DFT results

Formula	Space group	Theory	Current spin polarization P (majority minus minority) [%]	ħω_p (minimum over directions) [eV]	max. eigenvalue of the ωp tensor [eV]	ρλ figure of merit [10⁻¹⁶ Ω m²]	(ρλ)_min (best transport axis) [10⁻¹⁶ Ω m²]	vF (rms) [10⁵ m/s]
CsSr2LaNi8P8	P4/nmm	r²SCAN	0.00	0.27	5.05	14.1	9.4	4.69